trigonal PtTmOS2Cl (space group #164) was studied in vdW-DF-cx, where its unit cell volume (12 atoms) equals 222.4 Å³.

orthorhombic Ga5ZnIr6 (space group #71) was studied in r²SCAN, where its unit cell volume (Z = 2) equals 329.8 Å³.

Ti4TaNbMo6 (space group Cm) was studied in r²SCAN, where its unit cell volume equals 388.2 Å³, its number of formula units Z equals 2 and its volume per atom equals 16.18 Å³.

Within LDA, tetragonal ordered CuI0.5Cl0.5 (space group #115) is found to have a unit cell volume of 87.73 Å³, a number of atoms in the cell of 4 and a volume per atom of 21.93 Å³.

Within r²SCAN+U+rVV10, trigonal MoLi3Cl6 (space group #157) is found to have a unit cell volume (Z = 1) of 220.4 Å³.

Nb2AuC (space group P63/mmc) was studied in PBEsol, where its unit cell volume (8 atoms) equals 117.0 Å³.

β-Nb2C (space group P-31m) was studied in MS1, where its unit cell volume (9 atoms) equals 125.4 Å³.

Within r²SCAN, Ga5AlN6 (space group R3) is found to have a unit cell volume (hexagonal axes, 36 atoms) of 403.5 Å³.

Within r²SCAN, cubic Al6WGe (space group #200) is found to have a unit cell volume (Z = 1) of 124.7 Å³ and a volume per atom of 15.59 Å³.

Within SevenNet-l3i5+D3(BJ) (machine-learned potential), tetragonal lead(IV) chloride (PbCl4) (space group #121) is found to have a unit cell volume (10 atoms) of 314.5 Å³.

Mg2PdAl (space group P4/mmm) was studied in mBEEF, where its unit cell volume (Z = 1) equals 66.64 Å³.

Within r²SCAN+U, monoclinic VMg2O3 (space group #12) is found to have a unit cell volume (24 atoms) of 229.2 Å³.

Within r²SCAN, Ca(BrO3)2 (space group Fdd2) is found to have a unit cell volume of 1061 Å³ and a number of formula units Z of 8.

Within r²SCAN, rhombohedral Be4CdS3Se2 (space group #160) is found to have a unit cell volume (hexagonal axes) of 526.6 Å³ and a number of atoms in the cell of 30.

Within PBE, triclinic cesium strontium iodide (CsSrI3) (space group #1) is found to have a unit cell volume of 274.6 Å³ and a number of atoms in the cell of 5.

orthorhombic Hg4RaCs7Ge4Te16 (space group #22) was studied in HSEsol, where its unit cell volume equals 4650 Å³ and its number of atoms in the cell equals 128.

W2Mo2SeTe7 (space group Pm) was studied in rev-vdW-DF2, where its unit cell volume equals 304.9 Å³ and its number of atoms in the cell equals 12.

TaAl3 (space group P4/mmm) was studied in r²SCAN, where its unit cell volume (4 atoms) equals 65.70 Å³.

Within r²SCAN+rVV10, rhombohedral NbBa2TlO6 (space group #148) is found to have a unit cell volume (hexagonal axes, Z = 3) of 444.3 Å³.

Y2CuAgGa2 (space group P3m1) was studied in r²SCAN, where its unit cell volume (Z = 1) equals 120.8 Å³.

orthorhombic Ag8SiS6 was studied in HSE06, where its unit cell volume (Z = 4) equals 1218 Å³ and its volume per atom equals 20.30 Å³.

Within r²SCAN, BaPdPtSn (space group R3m) is found to have a unit cell volume (hexagonal axes, 12 atoms) of 310.7 Å³.

Within r²SCAN, trigonal Sb4B3N3 (space group #150) is found to have a unit cell volume of 225.4 Å³ and a number of atoms in the cell of 10.

Within MS1, cubic SrBaCsFrF6 (space group #216) is found to have a unit cell volume of 973.6 Å³ and a number of atoms in the cell of 40.